| Compound | Space group | System | Functional | Remark | Result |
|---|---|---|---|---|---|
| YCu2O4 | C2/c | - | DFT (r2SCAN) | - | yttrium 4d occupation number per atom 1.1; occupied Y 4d band center relative to the valence band maximum -3.86 eV; copper 3d occupation number per atom 9.1; occupied Cu 3d band center relative to the valence band maximum -3.18 eV; oxygen 2p occupation number per atom 5.0; occupied O 2p band center relative to the valence band maximum -3.53 eV |
| trigonal ZrNb3V8 | P3m1 | - | DFT (r2SCAN) | - | EFG V_zz (Zr) 1.93 ×10²¹ V/m²; η of the EFG at Zr 0.00; magnitude of the Zr quadrupole coupling constant 8.20 MHz; highest NQR transition frequency for Zr 2.46 MHz |
| tetragonal Cs2PdH4 | P42/mnm | - | r²SCAN+rVV10 | - | E(VB) − E(VB−1) 0.00 eV |
| monoclinic HgInS | C2/m | - | r²SCAN+rVV10 shifted to the HSE06 gap | - | long-wavelength index of refraction 3.06; optical permittivity ε_opt 9.39; refractive index at 589 nm 3.92; long-wavelength Δn 0.508; birefringence Δn at 589 nm 1.279; optical absorption edge at 1 μm⁻¹ (direct transitions only) 1.80 eV |
| triclinic CaB4O6F2 | P-1 | - | r²SCAN+rVV10 | - | shear modulus 24 GPa; tensile modulus 56 GPa |
| AgCuTiTe3 | C2/m | - | r²SCAN+rVV10 | - | bulk modulus K 47 GPa |
| β-V3S | - | - | DFT (r2SCAN) | - | magnetization M 0.00 Bohr magnetons per atom |
| monoclinic Ca2GaGeN | P21/m | - | r²SCAN shifted to the HSE06 gap | - | long-wavelength index of refraction 3.28; optical permittivity ε_opt 10.8; refractive index at 589 nm 3.50; long-wavelength Δn 0.655; birefringence Δn at 589 nm 1.001; optical absorption edge at 1 μm⁻¹ (direct transitions only) 1.64 eV |
| cubic Sc2InS4 | Fd-3m | - | DFT (r2SCAN) | - | atomic volume 22.6 Å^3/atom |
| film of tetragonal magnesium silicon arsenide (110) on tetragonal silver aluminum sulfide (110), fit 2 | - | - | r²SCAN+rVV10 | this method missed its lab check | valence band offset (film relative to the substrate) 1.02 eV; conduction band offset (film relative to the substrate) -0.05 eV |
| tetragonal ThOSe | P4/nmm | O interstitial (O_i) | r²SCAN with HSE06 band edges | further charges may be stable | ZPL (h⁺ capture at q = -2) 1.24 eV; Franck–Condon shift for hole capture at charge -2 0.47 eV; average phonon energy for hole capture in charge state -2 29 meV; Huang–Rhys factor S (lower bound, hole capture, q = -2) 16.0; classical hole capture barrier (q = -2) 0.31 eV; vertical emission energy for radiative hole capture by the -2 state 0.76 eV |
| orthorhombic Bi2TiO5 | Cmcm | - | DFT (r2SCAN) | - | E(VB) − E(VB−1) 0.34 eV |